Simulation summary

## Zn₄BeS₄Te [No. 160], -2.4% [112̄0] uniaxial strain
PET-MAD-S 1.6 (machine-learned potential) results
lowest zone-centre optic mode frequency (negative when imaginary): 38.42 cm^-1

## intermetallic SrCa₃Cu₂ [No. 99]
PET-MAD-S 1.6 (machine-learned potential) results
lowest zone-centre optic mode frequency (negative when imaginary): 39.01 cm^-1

## platinum digermanide (PtGe₂) [No. 225]
hybrid DFT (HSE06) results
lowest zone-centre optic mode frequency (negative when imaginary): 166.8 cm^-1

## manganese iron copper nitride (MnFe₂CuN) [No. 123]
DFT (r2SCAN) results
lowest zone-centre optic mode frequency (negative when imaginary): 144.1 cm^-1